DFT results

Task: estimate the r2SCAN+rVV10 result for Ga1 N1 O2 Zn2 in Cmc2_1, #36.
Answer: cell volume V (24 atoms) 278.4 Å³

Task: estimate the optB88-vdW result for Mo1 Se1 Te1 in P-3m1, #164.
Answer: volume of the conventional unit cell (6 atoms) 147.0 Å³

Q: What does r2SCAN+D3(BJ) give for S6 Sn5 Te4 in P3m1, #156?
A: The cell volume V is 398.4 Å³, the number of formula units Z is 1 and the volume per atom is 26.56 Å³.

Q: What does r²SCAN give for delta-TiH2 in Fm-3m, #225?
A: The cell volume V (Z = 4) is 85.44 Å³ and the volume per atom is 7.120 Å³.

Q: What does HSE give for Al2 As1 In2 P1 Sb2 in Fmm2, #42?
A: The unit-cell volume (32 atoms) is 892.9 Å³.

Q: What does PET-MAD-S 1.6 (machine-learned potential) give for Ca4Pd3AuAl4Ge4 in R3m?
A: The unit cell volume (hexagonal axes, Z = 3) is 1007 Å³ and the volume per atom is 20.99 Å³.

Q: What does Stillinger-Weber (force field) give for Hg2 S2 Te3 Zn3 in Imm2, #44?
A: The volume of the conventional unit cell is 533.4 Å³ and the number of atoms in the cell is 20.

Q: What does r²SCAN give for As3 Au4 Ba2 P1 Sr2 in C2, #5?
A: The unit-cell volume is 624.5 Å³ and the number of formula units Z is 2.